tetragonal LaMg2Si2 (I4/mmm)
functional: r²SCAN
cell volume: 216.0 Å³
number of formula units Z: 2

tetragonal CsNaAu2 (P4/mmm)
functional: SevenNet-l3i5 (machine-learned potential)
unit cell volume: 125.3 Å³
number of atoms in the cell: 4